Simulation summary

At the HSE06 level, Cs2MnV2O6Br2 (space group Cmm2) shows a largest sphere-integrated Mn moment magnitude of 4.08 Bohr magnetons.

According to HSE06, CuFeF6 (space group Fm-3m) has a theoretical VBM–CBM gap of 2.66 eV.

According to r2SCAN+U, Mn3Cr3Te2O16 (space group P1) has an E_form of -1.74 eV/atom.

At the r2SCAN level, CdZnSeS (space group P3m1) shows a pressure derivative of the band gap of 50.9 meV/GPa, a theoretical dE_g/d ln V of -3.15 eV, a theoretical volume deformation potential of the minimum direct band gap of -3.15 eV and a bulk modulus B of 61.9 GPa.

At the r2SCAN level, TbMnB4 (space group Pbam) shows an average atomic basin volume of terbium from Bader analysis of 13.6 Å^3, an average atomic basin volume of manganese from Bader analysis of 9.7 Å^3 and an average atomic basin volume of boron from Bader analysis of 8.8 Å^3.

At the r2SCAN level, Ti2CoGa2 (space group I41/amd) shows an interband part of Im ε(ω) at a photon energy of 0.5 eV of 31, an interband part of Im ε(ω) at a photon energy of 0.75 eV of 16, an interband part of Im ε(ω) at a photon energy of 1 eV of 17, an interband part of Im ε(ω) at a photon energy of 1.25 eV of 28, an interband part of Im ε(ω) at a photon energy of 1.5 eV of 30 and an interband part of Im ε(ω) at a photon energy of 2 eV of 25.

At the r2SCAN+rVV10 level, a cubic SrTiO3 (100)/hexagonal WS2 (0001) stack shows a work of separation W_sep of 0.467 J/m², a shortest nearest-neighbour distance across the interface of 2.83 angstrom and an interface dipole Δ of 0.236 eV.

At the r2SCAN level, the (3 1 0) face of Bi2TiO5 (space group Cmc21) (O termination above O) shows a surface formation energy of 0.61 J/m².

According to HSE06, holes in NaHoS2 (space group R-3m) has a S (600 K, doping 1e+18 cm⁻³) of 701 uV/K, a S (600 K, doping 1e+19 cm⁻³) of 503 uV/K, a S (600 K, doping 1e+20 cm⁻³) of 310 uV/K and a S (600 K, doping 1e+21 cm⁻³) of 143 uV/K.

At the r2SCAN level, WAl8 (space group I4/mmm) shows a lowest optical phonon frequency at Γ (imaginary shown as negative) of 128.4 cm-1.

At the r2SCAN level, CePt5 (space group P6/mmm) shows a max. atomic-sphere spin moment ms of 0.87 Bohr magnetons.

At the r2SCAN+U level, the neutral antimony vacancy (VSb) in La3Mn2Sb3O14 (space group R-3m) (Sb-rich limit) shows a change in total magnetic moment of 5 Bohr magnetons.